{"formula": "Bi4CdSe7", "sg": "P21/m", "case": "temperature: 900, bands: hse06, carriers: electrons, doping: 19", "xc": "AMSET without the carriers' screening of phonons (r²SCAN's bands fitted to HSE06's, with spin-orbit coupling)", "n-type Seebeck coefficient S (10¹⁹ cm⁻³, 900 K, AMSET) [uV/K]": -285, "(S²σ)_max (n-type, T = 900 K, AMSET) [μW/(cm K²)]": 5.0, "(S²σ)_max along the best-performing axis (n-type, T = 900 K, AMSET) [μW/(cm K²)]": 11.4, "thermoelectric power factor (PF) anisotropy ratio, best/worst axis, with electron doping optimised for the best axis (AMSET, T = 900 K)": 23.0, "peak n-type ZT at 900 K with an assumed lattice thermal conductivity": 0.37}